Task: estimate the r2SCAN+rVV10 result for AgBr8KY2 in P2/m, no. 10.
Answer: electron effective mass along [010] 0.56 mₑ and electron effective mass at 7° from [10−1] 17 mₑ

Task: estimate the r²SCAN result for YTh2P3 in Immm.
Answer: cell volume per atom 25 Å³/atom

Q: What does MACE-MPA-0 (machine-learned potential) give for Sr2Pd4As3Pb in P-4m2 (-0.75% biaxial strain in the (110) plane)?
A: The cell volume per atom is 21 Å³/atom.

Q: What does r2SCAN+rVV10 give for Sc2C (0001) on Te (10-10)?
A: The shortest nearest-neighbor distance across the interface is 2.83 Å and the interface dipole is -0.656 eV.

Task: estimate the PBEsol result for In6Si5 in R-3c.
Answer: bulk elastic modulus 62 GPa

Q: What does r²SCAN give for AsBiTi2Zr2 in I4mm, no. 107?
A: The Fermi-level density of states is 0.57 per eV per atom.

Q: What does r2SCAN+rVV10 with HSE06 band edges give for CdTe (110) with a BeSe (110) overlayer?
A: The band offset VBM(BeSe) − VBM(CdTe) is -0.776 eV and the band offset CBM(BeSe) − CBM(CdTe) is 1.27 eV.

Q: What does HSE06 give for CaMg6MnO8 in P4/mmm?
A: The theoretical band gap is 3.9 eV.